Simulation summary

At the r²SCAN level, cubic Bi1 Li2 Pt1 in F-43m, no. 216 shows a unit cell volume (16 atoms) of 275.2 Å³.